With r2SCAN, we obtain for ordered Ba<sub>0.8</sub>Sr<sub>0.2</sub>F<sub>2</sub> (space group I4/m) (absolute temperature 300 K) a 50% thermal conductivity accumulation frequency at 100 nm grain size of 59 cm⁻¹ and a 90% thermal conductivity accumulation frequency at 100 nm grain size of 144 cm⁻¹.
Calculations on C<sub>12</sub>H<sub>14</sub>Cl<sub>4</sub>N<sub>2</sub>Pt (space group P-1) with r2SCAN+SOC yield a spin-orbit-induced spin splitting in the valence band of 0.00 meV, an α (VB spin splitting) of 0.00 eV Å, a spin splitting Δ<sub>CB</sub> of 0.00 meV and a spin-splitting parameter α of the conduction band of 0.00 eV Å.